TlGaF6 (R-3), +3% biaxial strain in the (0001) plane / PBEsol / E_strain 1.637 meV/atom / average in-plane normal stress (+ tensile, − compressive) 0.712 GPa
LiCu4Sb (F-43m), face: (1 0 0) / r2SCAN / area-averaged γ of the equilibrium crystal shape (ECS) 1.18 J/m² / flatness of the equilibrium crystal habit 1 / crystal elongation from the Wulff construction 1 / equilibrium crystal shape (ECS) sphericity Ψ 0.98 / E_f of a 5 nm nanoparticle 0.011 eV per atom / proportion of the equilibrium crystal habit covered by {100} faces 23 %